Crystal; Symmetry; Functional; Remark; Net magnetic moment [μB per formula unit]
Hf3BSe3; #11; r²SCAN; -; 0.00
RaMnSbF; #129; HSE; not the ground state; 4.95
CoPd; #156; GGA-PBEsol; another spin order may be lower; 2.18
Sc3MoN4; #217; HSEsol; -; 0.00
Nb2MnNi9; #123; r²SCAN; -; 0.00
Ga2SbP; I-42d; HSE; -; 0.00
anti-ReO3-type Na3N; -; r²SCAN; -; 0.00
Mn2ZnC; #160; DFT-LDA; other calculations of this phase find no net moment; 3.11
Fe8Al2Si; C2/m; HISS; -; 20.76
YIrC2; #38; GGA-PBEsol; -; 0.00
Mn6Sn2B; Fm-3m; r²SCAN; -; 0.00
Pb3ZrTi2O9; Pmm2; r2SCAN+U; -; 0.00
perovskite KCoF3; -; GGA-PBE; in its own antiferromagnetic order; 0.00
YBiO3; Cc; r²SCAN; -; 0.00
CsVS2; #15; vdW-DF-cx; -; 0.44
NaAgFeO2; Cmc21; r²SCAN; another spin order may be lower; 4.0
orthorhombic CaCl2; Pnnm; r2SCAN+rVV10; -; 0.00
Rb2ZnH4; #62; r²SCAN; -; 0.00
WMn2B; Cmcm; r2SCAN+rVV10; -; 0.00
Fe2Ga2GeN5; #5; r²SCAN; -; 0.00
Sr3CaPt; #221; r²SCAN; -; 0.00
GdScO3; #11; r²SCAN; another spin order may be lower; 7.0
HfFeIr6; Fm-3m; r²SCAN; not the ground state; 3.59
AsSBr; #40; HSE06+D3; -; 0.00
Cu2WTe4; #111; r2SCAN+rVV10; -; 0.00
ScGaTe3; Cmc21; HSE06+D3; -; 0.00
Mn2Co3Au3; #47; HISS; "doubtful: it relaxed to a cell whose proportions differ from the given one's by over 8%; another spin order may be lower"; 14.77
MnCu3Te4; #215; WC; other calculations of this phase find no net moment; 2.70
MnPd3In2; #65; r²SCAN; -; 0.00
CdCrSSe; #160; r²SCAN; -; 0.00
Cs3Rb2NpF9; #164; r2SCAN+U; -; 3.0
Na2CaTi2O5; C2/m; r²SCAN; -; 0.00